Simulation summary

| formula | space group | method | result |
|---|---|---|---|
| CsAg2Ca2F7 | I4/mmm, no. 139 | r2SCAN | 5p orbital population per Cs atom (occupied states) 5.9; Cs 5p-band center vs. VBM (occupied states) -6.89 eV; 4d orbital population per Ag atom (occupied states) 9.9; Ag 4d-band center vs. VBM (occupied states) -1.30 eV; 2p orbital population per F atom (occupied states) 5.8; F 2p-band center vs. VBM (occupied states) -3.45 eV |
| Sr2Pd4AlGe3 | P-4m2, no. 115 | r2SCAN | main component Vzz of the EFG tensor at Sr 1.27 ×10²¹ V/m²; asymmetry parameter of the electric field gradient at Sr 0.79; magnitude of the Sr quadrupole coupling constant 9.39 MHz; position of the highest-frequency peak in the strontium NQR spectrum 1.48 MHz; main component Vzz of the EFG tensor at Al -1.18 ×10²¹ V/m²; asymmetry parameter of the electric field gradient at Al 0.00 |
| KGdGeSe4 | P21, no. 4 | r2SCAN+rVV10 | main component Vzz of the EFG tensor at K 0.85 ×10²¹ V/m²; asymmetry parameter of the electric field gradient at K 0.23; magnitude of the K quadrupole coupling constant 1.24 MHz; position of the highest-frequency peak in the potassium NQR spectrum 0.623 MHz; main component Vzz of the EFG tensor at Gd -7.20 ×10²¹ V/m²; asymmetry parameter of the electric field gradient at Gd 0.48 |
| CrW2O6 | P3, no. 143 | r2SCAN+U | formation energy from the elements -2.1 eV/atom |
| TaMo | Cmmm | r2SCAN | density ρ 13.80 g cm⁻³; E_hull (compound itself excluded from the hull) -13 meV per atom; energy of cohesion 7.00 eV/atom; electronic density of states at the Fermi level N(EF) 0.54 per eV per atom |
| CsInP2O7 | P21/c, no. 14 | r2SCAN | density ρ 4.14 g cm⁻³ |
| Ca2SnBr6 | R-3m, no. 166 | r2SCAN+rVV10 | bulk modulus 16 GPa |
| La2InBi | Cmcm, no. 63 | r2SCAN+rVV10 | elastic constant C44 16.9 GPa; elastic constant C55 55.4 GPa; elastic constant C66 18.1 GPa |